Formula  Space group  System  Theory  Remark  Result
monoclinic Si$_2$PoSe$_3$  Cm  -  r2SCAN+rVV10 shifted to the HSE06 gap  -  refractive index at 589 nm (at 14° from a) 2.40; refractive index at 589 nm (at 46° from c) 2.77; refractive index at 589 nm (along b) 2.87
monoclinic Fe$_2$P$_2$O$_7$  P2$_1$/c  -  Boltzmann equation in r2SCAN+U  -  share of the lattice thermal conductivity that is tunnelling between modes at 300 K by the Boltzmann equation in r2SCAN+U 20.54 %; mean width of the phonons, as a share of their frequency, in r2SCAN+U at 300 K 2.4 %
triclinic Pb$_7$S$_2$Se$_2$Te$_3$  P-1  -  DFT-HSE06  -  calculated smallest direct gap 0.854 eV
hexagonal AuAlS$_2$  P6$_3$/mmc  holes  HSE06 with spin–orbit coupling  -  Seebeck coefficient at 600 K (doping 1e+18 per cm³) 724 μV/K; Seebeck coefficient at 600 K (doping 1e+19 per cm³) 527 μV/K; Seebeck coefficient at 600 K (doping 1e+20 per cm³) 332 μV/K; Seebeck coefficient at 600 K (doping 1e+21 per cm³) 166 μV/K
trigonal Rb$_3$PbGe$_2$Cl$_9$  P-3m1  -  r2SCAN+rVV10  -  energy above hull 64 meV/atom; cohesive energy 3.29 eV/atom; density 3.39 g/cm³; formation energy with spin-orbit coupling -1.566 eV/atom
tetragonal Mg$_4$NiRh  I422  -  DFT-r2SCAN  -  bulk modulus 69 GPa
InTi3N2  P63/mmc  (10-10) surface  the study of adsorption in HSE06 (starting from r2SCAN's structures)  -  adsorption energy of O by HSE06 -1.649 eV
Pnnm NiSb2(010) on Fm-3m CeO2(110)  -  -  r2SCAN+rVV10  -  shortest distance across 2.09 Å; interface dipole 1.27 eV
monoclinic Pd$_2$Pt$_3$In$_2$  C2/m  -  DFT-r2SCAN  -  elastic constant (C44) 39.4 GPa; elastic constant (C55) 33.5 GPa; elastic constant (C66) 57.5 GPa; elastic constant (C15) -24.2 GPa; elastic constant (C25) 8.9 GPa; elastic constant (C35) 16.5 GPa
orthorhombic Sr$_2$TiSiO$_6$  P2$_1$2$_1$2$_1$  -  DFT-r2SCAN  -  net moment 0.00 μB/atom
zircon-type HfSiO$_4$  -  defect pair of Ti incorporated on the Hf sublattice and N incorporated on the O sublattice  DFT-HSE06  -  net spin moment (charge +3) 0 μB; net spin moment (charge +2) 1 μB; net spin moment (charge +1) 0 μB; net spin moment (charge 0) 1 μB; net spin moment (charge -1) 0 μB; net spin moment (charge -2) 1 μB
CuAu-ordered CuAlS$_2$  -  interstitial Al  r2SCAN with HSE06 band edges  -  transition level above valence band (0/-1) 2.56 eV; transition level below conduction band (0/-1) 0.20 eV
crystalline Ag$_3$Mo electrode on HfO$_2$, interfacial oxygen 4.5 nm⁻²  -  -  r2SCAN with HSE06 band edges  a learned potential made the glass; doubtful  hole barrier 2.953 eV
hexagonal WAl$_5$  P6$_3$22  holes  r2SCAN with spin–orbit coupling  The undoped crystal's own electrons and holes change the coefficient by 10 μV/K or more up to 10²¹ per cm³ at 300 K, up to 10²¹ at 600 K and up to 10²¹ at 900 K, and the second set's often at heavier doping and lower temperature too. Those values, of which some even have their sign reversed, hang on the overlap, and on giving electrons and holes the same relaxation time. HSE06 gives these bands no gap  Seebeck coefficient at 600 K (doping 1e+18 per cm³) -3 μV/K; Seebeck coefficient at 600 K (doping 1e+19 per cm³) -3 μV/K; Seebeck coefficient at 600 K (doping 1e+20 per cm³) -3 μV/K
orthorhombic TiNiGe (112) surface  Pnma  spin polarization neglected  DFT-r2SCAN  -  work function 4.54 eV
Y2TiPt9  P4/mmm  -  DFT-r2SCAN  -  electrons per atom (filled shells, Y 4d) 2.2; band centre from the Fermi level (filled shells, Y 4d) -3.42 eV; electrons per atom (filled shells, Ti 3d) 2.7; band centre from the Fermi level (filled shells, Ti 3d) -2.98 eV; electrons per atom (filled shells, Pt 5d) 9.0; band centre from the Fermi level (filled shells, Pt 5d) -3.29 eV